Computed values

orthorhombic La2Ir5Zn5 in No. 47 | r2SCAN | elastic constant (C44): 58.7 GPa | elastic constant (C55): 53.7 GPa | elastic constant (C66): 78.3 GPa
triclinic Sb8Se3S9 in No. 2 | r²SCAN+rVV10 | bulk modulus: 29 GPa